## CuAu<sub>6</sub>Zn (space group P4/mmm, #123)
r²SCAN results
states at the Fermi level per eV per atom of its element (Cu 3d): 0.071
states at the Fermi level per eV per atom of its element (Au 5d): 0.098
states at the Fermi level per eV per atom of its element (Zn 3d): 0.003

## RbCaRu2O8 (space group P-3m1)
r²SCAN results
states at the Fermi level: 0.71 per eV per atom

## Ba<sub>2</sub>CaCr<sub>2</sub>O<sub>6</sub> (space group I4/mmm, #139)
r²SCAN+U and HSE06 results
highest polar longitudinal frequency: 663 cm-1

## SrCa<sub>7</sub>Sb<sub>8</sub>S<sub>16</sub>F<sub>8</sub> (space group P1, #1)
r²SCAN+rVV10 results
magnetic moment: 0.00 μB per atom

## Pm-3m ScPd3(111) on P63/mmc Zr(0001)
r²SCAN+rVV10 results
work of separation: 4.09 J/m²
shortest distance across: 2.76 Å
contact potential: 0.132 eV

## MnIn2I8 (space group C2/m)
HSE results
calculated least direct gap: 2.57 eV
calculated band gap with spin-orbit coupling: 2.32 eV

## Na<sub>4</sub>OsH<sub>6</sub> (space group R-3c, #167)
r²SCAN shifted to the HSE06 gap results
refractive index at 589 nm (across c): 1.93
refractive index at 589 nm (along c): 1.96

## SnGeSi<sub>6</sub> (space group P3m1, #156), neutral Ge antisite on the Si site (site 4 of 6), 32-atom supercell
GGA-PBEsol results
density of states within about 0.4 eV of the Fermi level: 0.106 states/eV per atom

## Pd<sub>2</sub>PtCu<sub>5</sub> (space group I4/mmm, #139)
r²SCAN results
mean Bader charge (Pd): -0.25 e
mean Bader charge (Pt): -0.68 e
mean Bader charge (Cu): 0.24 e

## Ca2BrClF2 (space group P4mm)
r²SCAN+rVV10 results
mean on site force constant (Ca): 105 N/m
mean on site force constant (Br): 62 N/m
mean on site force constant (Cl): 58 N/m
mean on site force constant (F): 97 N/m

## K<sub>3</sub>LiMg<sub>2</sub>Cl<sub>8</sub> (space group P-3m1, #164)
r²SCAN+rVV10 results
field gradient Vzz (Li): -0.019 ×10²¹ V/m²
field gradient's asymmetry (Li): 0.00
quadrupole coupling size (Li): 0.019 MHz
highest NQR line (Li): 0.009 MHz
field gradient Vzz (Mg): -1.27 ×10²¹ V/m²
field gradient's asymmetry (Mg): 0.00

## VSbSe<sub>3</sub> (space group Pnma, #62)
r²SCAN+rVV10 results
sizes of spin moments (with spin-orbit coupling, V): 1.83 μB
net spin moment (with spin-orbit coupling): 2.00 μB per formula unit

## Mg5CrRh6 (space group Immm), (101) surface, ending in half a plane of Rh over 2 Mg, 2 Rh and MgCr
r²SCAN results
surface energy: 1.87 J/m²

## V4ReRu (space group P4/mmm)
r²SCAN results
states at the Fermi level: 0.55 per eV per atom

## Fm-3m TaC(100) on P2/c ScTaO4(010)
r²SCAN+rVV10 with HSE06 band edges results
remark: this method failed a lab check: a barrier's change between two metals on one substrate
electron barrier: 0.82 eV
hole barrier: 4.97 eV

## Sr<sub>5</sub>InAl<sub>5</sub> (space group P-6m2, #187)
r²SCAN results
absorption of a small sphere in water (400 to 700 nm): 20 μm²/μm³
absorption of a small sphere in water (700 to 1350 nm): 6.8 μm²/μm³